Simulation summary

tetragonal ScHf4N5 (#87)
functional: r2SCAN
unit cell volume: 230.4 Å³
number of atoms in the cell: 20
volume per atom: 11.52 Å³

Cd11Zn4AlPTe15 (Cm)
functional: HSEsol
cell volume V (Z = 2): 2008 Å³
volume per atom: 31.38 Å³

orthorhombic Ta2Rh3 (#43)
functional: r2SCAN
cell volume (Z = 8): 616.2 Å³

monoclinic GaAlNSb (#9)
functional: HSE06
unit cell volume (Z = 4): 284.9 Å³